Within r2SCAN+rVV10, chalcopyrite CdSiSb₂ is found to have an electron eff. mass (ab plane) of 0.068 m_e and an electron effective mass along the c axis of 0.054 m_e.

Within DFT (r2SCAN), CsH2PO4 in P21/m is found to have an effective electron mass at 9° to the [101̄] direction of 0.46 m_e and an electron effective mass perpendicular to that direction of 0.49 m_e.

Within r2SCAN+rVV10, SbPS4 in P21/m is found to have an effective mass of electrons at an angle of 10° to the crystallographic c axis of 0.37 m_e, a conduction-band effective mass along b of 1.6 m_e and an electron effective mass at 10° from the normal to the bc plane of 2.0 m_e.

Within r2SCAN+rVV10, CsNdTe₂ in R3̄m is found to have an electron eff. mass (ab plane) of 0.41 m_e and an electron effective mass along the c axis of 0.64 m_e.

Na2Sn(C2O4)2 in C2/c was studied in DFT (r2SCAN), where its conduction-band effective mass along b equals 2.3 m_e and its electron effective mass along the c axis equals 4.8 m_e.

creedite (Ca₃Al₂(SO₄)(OH)₂F₈·2H₂O) was studied in DFT (r2SCAN), where its electron effective mass along a direction 25° from the reciprocal axis c* equals 0.55 m_e, its effective electron mass at 10° to the [101̄] direction equals 0.57 m_e and its conduction-band effective mass along b equals 0.58 m_e.

Within r2SCAN+rVV10, C₉H₈BrIOSe in P2₁ is found to have an effective mass m_n* for electrons 4° away from the a axis of 2.3 m_e, an electron effective mass along a direction 4° from the reciprocal axis c* of 5.7 m_e and a conduction-band effective mass along b of 11 m_e.

Within r2SCAN+U+rVV10, ScVO₂Br₂ in Pmm2 is found to have an electron effective mass along [100] of 2.4 m_e and a conduction-band effective mass along b of 2.6 m_e.

Li4InTcO6 in C2 was studied in DFT (r2SCAN), where its electron effective mass at 3° from the normal to the bc plane equals 3.6 m_e, its conduction-band effective mass along b equals 5.9 m_e and its effective mass of electrons at an angle of 3° to the crystallographic c axis equals 9.2 m_e.

Within DFT (r2SCAN), Ag₂TeO₅ in Cc is found to have an electron effective mass at 10° from the normal to the bc plane of 1.5 m_e, a conduction-band effective mass along b of 3.3 m_e and an effective mass of electrons at an angle of 10° to the crystallographic c axis of 16 m_e.

CuSiF6 in P-1 was studied in DFT (r2SCAN), where its electron effective mass along the c axis equals 6.9 m_e and its effective mass m_n* for electrons 5° away from the a axis equals 41 m_e.

Within DFT (r2SCAN), orthorhombic AgAlO₂ is found to have a conduction-band effective mass along b of 0.34 m_e, an electron effective mass along the c axis of 0.39 m_e and an electron effective mass along [100] of 0.47 m_e.

Within r2SCAN+rVV10, BaIn₂PaCl₈ in Pmmm is found to have a conduction-band effective mass along b of 35 m_e.

Sr₂ErCu₂GaO₇ in Ima2 was studied in DFT (r2SCAN), where its electron effective mass along the c axis equals 0.72 m_e, its conduction-band effective mass along b equals 0.72 m_e and its electron effective mass along [100] equals 44 m_e.

Within DFT (r2SCAN), Li₃AgPu₂Se₆ in C2/m is found to have an effective mass m_n* for electrons 2° away from the a axis of 5.6 m_e and a conduction-band effective mass along b of 16 m_e.

Within r2SCAN+U, Co₃TeO₆ in C2/c is found to have a conduction-band effective mass along b of 0.38 m_e, an electron effective mass along a direction 14° from the reciprocal axis c* of 0.40 m_e and an effective mass m_n* for electrons 14° away from the a axis of 0.44 m_e.

MgBrCl in C2/m was studied in r2SCAN+rVV10, where its electron effective mass along the c axis equals 0.32 m_e, its conduction-band effective mass along b equals 0.32 m_e and its effective electron mass along a* equals 0.39 m_e.

B-type Lu₂Si₂O₇ was studied in DFT (r2SCAN), where its electron effective mass along a direction 6° from the reciprocal axis c* equals 0.46 m_e, its effective mass m_n* for electrons 7° away from the a axis equals 0.50 m_e and its effective electron mass along a direction 10° from [010] equals 0.51 m_e.

Within r2SCAN+rVV10, C18H16N2O2 in P-1 is found to have an effective mass of electrons at an angle of 17° to the crystallographic c axis of 11 m_e, an electron effective mass at 18° from the normal to the bc plane of 24 m_e and a m_e* at 6° from the (010) plane normal of 42 m_e.

Within r2SCAN+U, Li₅Mn₃Fe₂O₁₀ in P1̄ is found to have an effective electron mass at 12° to the [110] direction of 2.9 m_e and an effective electron mass at 12° to the [11̄0] direction of 9.9 m_e.

Within r2SCAN+rVV10, Zr₂At₃Cl₃ in Amm2 is found to have a conduction-band effective mass along b of 1.4 m_e, an electron effective mass along the c axis of 1.6 m_e and an electron effective mass along [100] of 4.2 m_e.

Within DFT (r2SCAN), Sr₂GeF₈ in C2/m is found to have a conduction-band effective mass along b of 0.55 m_e, an effective electron mass at 27° to the [101] direction of 0.67 m_e and an effective electron mass at 14° to the [101̄] direction of 0.93 m_e.

Ce(IO₃)₃ in P2₁/c was studied in DFT (r2SCAN), where its electron effective mass at 12° from the normal to the bc plane equals 7.3 m_e, its conduction-band effective mass along b equals 15 m_e and its effective mass of electrons at an angle of 12° to the crystallographic c axis equals 16 m_e.

Within r2SCAN+U, Ca₃Ni₃PdO₈ in R3̄m is found to have an electron eff. mass (ab plane) of 0.92 m_e and an electron effective mass along the c axis of 1.2 m_e.